DFT results

With r2SCAN+rVV10, we obtain for AgHgSe (C2/m, no. 12) a magnetic moment per atom of 0.00 Bohr magnetons per atom.

With r2SCAN, we obtain for CaRuAsF (P4/nmm, no. 129) a V/N of 16.6 Å^3/atom.

With r2SCAN, we obtain for NaEuPd$_{2}$Sn$_{4}$ (Amm2, no. 38) a local magnetic moment on Eu of 6.81 μ_B.

Calculations on ScAu on InGaP2(001) with r2SCAN yield an areal energy density of the interface of -0.16 J/m2.

Calculations on indium monosulfide (R$\bar{3}$m, no. 166) with HSE06 + SOC yield an intrinsic Seebeck coefficient along the a axis at 900 K of -766 uV/K and a Seebeck tensor component S$_{cc}$ at 900 K without doping of 15 uV/K.

With r2SCAN+rVV10, we obtain for CoRh$_{2}$Te$_{6}$ (C2/m, no. 12) (remark: metallic, and in good metals electrons carry most of the heat) a ratio of bulk modulus to shear modulus of 2.52, a longitudinal sound velocity v$_{L}$ of 3.27 km/s, a transverse sound velocity of 1.66 km/s, a mean sound velocity v$_{m}$ of 1.87 km/s, a Debye temperature θ$_{D}$ of 194 K and a minimal lattice thermal conductivity (k$_{min}$) of 0.45 W/(m K).

With r2SCAN, we obtain for Sn3As2P (I4/mmm) a Sn 5s PDOS at E$_{F}$ (states/eV/Sn atom) of 0.14, a Sn 5p PDOS at E$_{F}$ (states/eV/Sn atom) of 0.20, an As 4s PDOS at E$_{F}$ (states/eV/As atom) of 0.023, an As 4p PDOS at E$_{F}$ (states/eV/As atom) of 0.25 and a P 3p PDOS at E$_{F}$ (states/eV/P atom) of 0.26.

With r2SCAN, we obtain for Ni$_{6}$PdPt$_{12}$ (R$\bar{3}$, no. 148) a V/N of 14.0 Å^3/atom.